Computed values

NaAlF$_{4}$(010)/WO$_{3}$(001) stack by r2SCAN+rVV10 -> work per unit area to separate the interface into two free surfaces 0.184 J m⁻², smallest cross-interface atomic separation 2.44 Å, interface dipole potential step ΔV 0.332 eV
hexagonal NbN(10-11)/Ti(0001) stack by r2SCAN+rVV10 -> work per unit area to separate the interface into two free surfaces 4.14 J m⁻², smallest cross-interface atomic separation 2.23 Å, contact potential difference V$_{CPD}$ -1.01 eV
Fd-3m LuIr2(110) on P-6m2 TaN(10-10) by r2SCAN+rVV10 -> work per unit area to separate the interface into two free surfaces 2.80 J m⁻², smallest cross-interface atomic separation 2.00 Å, contact potential difference V$_{CPD}$ -0.656 eV
Li$_{3}$Sb(111)/CdAs$_{2}$(100) stack by r2SCAN+rVV10 -> work per unit area to separate the interface into two free surfaces 0.97 J m⁻², smallest cross-interface atomic separation 2.55 Å, interface dipole potential step ΔV -0.63 eV
Pbcn Rh2S3(100) on Imma Zn2SnO4(001) [spinel (100)] by r2SCAN+rVV10 -> work per unit area to separate the interface into two free surfaces 1.18 J m⁻², smallest cross-interface atomic separation 2.21 Å
bilayer PbF4 by r2SCAN+rVV10 -> energy per unit area required to separate the layers 0.425 J m⁻², k$_{s}$ 35.3 GPa/nm, z$_{min}$(upper-layer nuclei) − z$_{max}$(lower-layer nuclei) -0.095 Å
Im-3m Ir3Ge7(100) on Fm-3m Au(100) by r2SCAN+rVV10 -> work per unit area to separate the interface into two free surfaces 2.20 J m⁻², smallest cross-interface atomic separation 2.60 Å, contact potential difference V$_{CPD}$ -0.438 eV
Sn(101)/NiB(010) stack by r2SCAN+rVV10 -> work per unit area to separate the interface into two free surfaces 1.77 J m⁻², smallest cross-interface atomic separation 2.55 Å, contact potential difference V$_{CPD}$ -0.860 eV
Ag$_{2}$O(110)/NaBr(110) stack, lattice match 2 by r2SCAN+rVV10 -> work per unit area to separate the interface into two free surfaces 0.689 J m⁻², smallest cross-interface atomic separation 2.29 Å, interface dipole potential step ΔV 0.599 eV
AlP(110)/Th$_{3}$Sb$_{4}$(110) stack by r2SCAN+rVV10 -> work per unit area to separate the interface into two free surfaces 0.98 J m⁻², smallest cross-interface atomic separation 2.57 Å, interface dipole potential step ΔV 0.35 eV
PbS(100)/AlAs(110) stack by r2SCAN+rVV10 -> work per unit area to separate the interface into two free surfaces 0.623 J m⁻², smallest cross-interface atomic separation 2.29 Å, interface dipole potential step ΔV -1.52 eV
zircon-type HfSiO$_{4}$(100)/CuAu(101) interface by r2SCAN+rVV10 (remark: this method failed a lab check: a work of adhesion's change between two substrates) -> reversible work per unit area to separate the interface into two free surfaces 0.71 J m⁻², W$_{ad}$ (capped at 2γ_metal) 0.71 J m⁻², equilibrium wetting angle θ$_{eq}$ 120 °
ScSi(001)/InNbO$_{4}$(010) stack by r2SCAN+rVV10 (remark: this method failed a lab check: work of separation) -> work per unit area to separate the interface into two free surfaces 1.69 J m⁻²
Al$_{2}$O$_{3}$(100) (β-gallia type)/Ta(110) interface by r2SCAN+rVV10 (remark: this method failed a lab check: a work of adhesion's change between two substrates) -> reversible work per unit area to separate the interface into two free surfaces 0.79 J m⁻², W$_{ad}$ (capped at 2γ_metal) 0.79 J m⁻², equilibrium wetting angle θ$_{eq}$ 136 °
Zn$_{2}$V$_{2}$O$_{7}$(111)/HfSiO$_{4}$(110) stack by r2SCAN+rVV10 -> work per unit area to separate the interface into two free surfaces 1.19 J m⁻², smallest cross-interface atomic separation 1.95 Å, interface dipole potential step ΔV -1.01 eV
MgBr$_{2}$(0001)/SiGe(110) stack by r2SCAN+rVV10 -> work per unit area to separate the interface into two free surfaces 0.164 J m⁻², smallest cross-interface atomic separation 3.57 Å, interface dipole potential step ΔV -0.222 eV
BaHfN$_{2}$(001)/Ba$_{3}$As$_{2}$O$_{8}$(0001) stack by r2SCAN+rVV10 -> work per unit area to separate the interface into two free surfaces 0.61 J m⁻², smallest cross-interface atomic separation 2.83 Å, interface dipole potential step ΔV 0.49 eV
NaBr(100)/NaYS$_{2}$(10-14) stack by r2SCAN+rVV10 -> work per unit area to separate the interface into two free surfaces 0.697 J m⁻², smallest cross-interface atomic separation 2.81 Å, interface dipole potential step ΔV -0.209 eV
AgInSe$_{2}$(101)/SrO(100) stack by r2SCAN+rVV10 -> work per unit area to separate the interface into two free surfaces 0.48 J m⁻², smallest cross-interface atomic separation 2.24 Å, interface dipole potential step ΔV 1.74 eV
P4/mmm MnAl(001) on P63/mmc Ru(10-10), fit 2 by r2SCAN+rVV10 -> work per unit area to separate the interface into two free surfaces 5.19 J m⁻², smallest cross-interface atomic separation 2.49 Å, contact potential difference V$_{CPD}$ -0.486 eV
InSb(110)/Sr$_{3}$SiO$_{5}$(101) stack by r2SCAN+rVV10 -> work per unit area to separate the interface into two free surfaces 0.724 J m⁻², smallest cross-interface atomic separation 2.00 Å, interface dipole potential step ΔV 1.78 eV
I4/mmm Ba2ZrS4(001) on P-4m2 AlInAs2(112) [zincblende (110)] by r2SCAN+rVV10 -> work per unit area to separate the interface into two free surfaces 0.53 J m⁻², smallest cross-interface atomic separation 2.25 Å, interface dipole potential step ΔV -1.53 eV
BaPd(111)/Sb(0001) stack by r2SCAN+rVV10 -> work per unit area to separate the interface into two free surfaces 1.03 J m⁻², smallest cross-interface atomic separation 2.60 Å, contact potential difference V$_{CPD}$ -1.57 eV
P-6m2 WN(0001) on C2/c GdNbO4(110) by r2SCAN+rVV10 (remark: this method failed a lab check: work of separation) -> work per unit area to separate the interface into two free surfaces 1.65 J m⁻²